Calculated properties

Formula & Symmetry & Functional & Remark & Result \\
\hline
tetragonal HfSiO$_{4}$ & I$\bar{4}$m2 & PET-MAD-S 1.6 (machine-learned potential) & - & cell volume V 135.4 Å³; number of formula units Z 2 \\
orthorhombic SnRb$_{2}$O$_{3}$ & Cmcm & HSE06 & - & cell volume V 463.4 Å³; number of formula units Z 4; volume per atom 19.31 Å³ \\
ZrPt2Cu & I4/mmm & EAM (force field) & doubtful: it relaxed to a cell whose proportions differ from the given one's by over 8% & cell volume V 126.4 Å³; number of formula units Z 2; volume per atom 15.80 Å³ \\
LaBi3 & Pm-3m & WC & - & cell volume V (4 atoms) 120.8 Å³ \\
orthorhombic ordered Hf$_{0.75}$Ti$_{0.25}$O$_{2}$ & Immm & HSE06 & - & cell volume V (24 atoms) 288.0 Å³ \\
trigonal Cd$_{5}$Mg$_{3}$S$_{5}$Te$_{3}$ & P3m1 & r2SCAN & - & cell volume V 447.2 Å³; number of formula units Z 1 \\
monoclinic Sn$_{6}$SiC$_{5}$ & Cm & r2SCAN & - & cell volume V (Z = 2) 447.3 Å³ \\
rhombohedral AuNaC$_{2}$N$_{2}$ & R$\bar{3}$ & r²SCAN+D4 & - & cell volume V (hexagonal axes, 54 atoms) 907.5 Å³ \\
rhombohedral Co$_{7}$H & R$\bar{3}$m & r2SCAN & - & cell volume V (hexagonal axes) 469.9 Å³; number of formula units Z 6; volume per atom 9.790 Å³ \\
monoclinic GaPt$_{2}$Ge & P2$_{1}$/m & r2SCAN & - & cell volume V (8 atoms) 129.5 Å³; volume per atom 16.19 Å³ \\
hexagonal Ta$_{2}$CS & P6$_{3}$/mmc & r²SCAN+rVV10 & - & cell volume V 108.2 Å³; number of formula units Z 2 \\
orthorhombic TiCrHfN$_{3}$ & Imm2 & SevenNet-0 (machine-learned potential) & - & cell volume V (Z = 2) 122.5 Å³ \\